Computed values

Crystal & Symmetry & Functional & Result \\
\hline
AlRe3Th2 & P63/mmc, #194 & r2SCAN & conventional cell volume (12 atoms) 237.4 Å³ \\
BaO6SnTe & P312, #149 & r2SCAN & conventional cell volume 143.3 Å³; number of formula units Z 1 \\
Al2Ga2Pu & I4/mmm, #139 & PBE & conventional cell volume (Z = 2) 193.4 Å³ \\
HgSeTe4Zn4 & P1, #1 & HSE06 & conventional cell volume 288.6 Å³; number of atoms in the cell 10; volume per atom 28.86 Å³ \\
GeVZr & P4/nmm, #129 & vdW-DF2 & conventional cell volume 107.9 Å³; number of formula units Z 2; volume per atom 17.98 Å³ \\
InTaS3I & Pmmn & r2SCAN+rVV10 & conventional cell volume (12 atoms) 330.7 Å³ \\
CuAl5 & P4/mmm & LDA & conventional cell volume 89.08 Å³; number of formula units Z 1 \\
MnFeSi2 & Fm-3m & PBEsol & conventional cell volume (Z = 4) 166.1 Å³ \\
AlO4P & P21, #4 & PBEsol & conventional cell volume (Z = 2) 190.9 Å³ \\
Ga5PdRu4 & P4/mmm, #123 & r2SCAN & conventional cell volume (Z = 1) 136.6 Å³ \\
Hg3Li2Na3 & P63/mcm, #193 & r2SCAN+rVV10 & conventional cell volume 366.4 Å³; number of formula units Z 2 \\
CaCu5-type Cu5Y & P6/mmm, #191 & LDA & conventional cell volume (6 atoms) 83.01 Å³; volume per atom 13.83 Å³ \\